Simulation summary

| Crystal | Space group | Method | Result |
|---|---|---|---|
| TlLuSe2 | R-3m | r2SCAN+rVV10 | cell volume V (hexagonal axes) 330.8 Å³; number of formula units Z 3 |
| In3GaAl4P6As2 | Pm | PBEsol | conventional cell volume 364.7 Å³; number of formula units Z 1; volume per atom 22.79 Å³ |